DFT results

r2SCAN+rVV10 gives CsI3Mg (No. 194) a cell volume (10 atoms) of 400.7 Å³.

LDA gives Br2HMgRb (No. 47) a cell volume (Z = 1) of 115.5 Å³.

r2SCAN+rVV10 gives CsH (No. 221) a cell volume of 53.30 Å³, a number of atoms in the cell of 2 and a volume per atom of 26.65 Å³.

PET-OMAD-S (machine-learned potential) predicts that stannite-type Cu2GeHgS4 has a cell volume of 310.9 Å³ and a number of formula units Z of 2.

r2SCAN-L gives Al4CuNi3 (No. 65) a cell volume (16 atoms) of 193.0 Å³ and a volume per atom of 12.06 Å³.

HSE06 predicts that Ag2CdPbSe2Te2 (No. 42) has a cell volume of 1019 Å³ and a number of atoms in the cell of 32.

HSE06 predicts that CuGaLaNi (No. 160) has a cell volume (hexagonal axes, Z = 3) of 229.0 Å³ and a volume per atom of 19.09 Å³.

r2SCAN predicts that AgAuNSr4 (No. 63) has a cell volume of 842.2 Å³ and a number of atoms in the cell of 28.

PET-OMat-S (machine-learned potential) gives N2SnZn (No. 160) a cell volume (hexagonal axes, 12 atoms) of 168.4 Å³.

r2SCAN gives Li2Ba2P (R-3m) a cell volume (hexagonal axes) of 505.3 Å³, a number of formula units Z of 3 and a volume per atom of 33.69 Å³.

PBEsol predicts that CdHg2ZnTeS3 (Cm) has a cell volume of 410.4 Å³ and a number of formula units Z of 2.

r2SCAN predicts that AlZn (No. 166) has a cell volume (hexagonal axes) of 363.4 Å³, a number of atoms in the cell of 24 and a volume per atom of 15.14 Å³.

r2SCAN gives BeCu2Mg2Si (No. 63) a cell volume (24 atoms) of 321.8 Å³.

HSE06 predicts that CuCdAs (P63mc) has a cell volume (Z = 2) of 126.3 Å³ and a volume per atom of 21.05 Å³.

r2SCAN+D3(BJ) gives AuCuMgY (No. 216) a cell volume (16 atoms) of 303.7 Å³.

r2SCAN+rVV10 gives BiInNi2O6 (No. 146) a cell volume (hexagonal axes, Z = 3) of 339.9 Å³ and a volume per atom of 11.33 Å³.